strontium calcium hafnium oxide Sr<sub>3</sub>Ca<sub>3</sub>HfO<sub>8</sub> in C2/m, uniaxial [001] strain of +1% by HSE06 -> longest Hf bond length in the first coordination shell 2.125 Å, mean strain normal to the load axis -0.224 %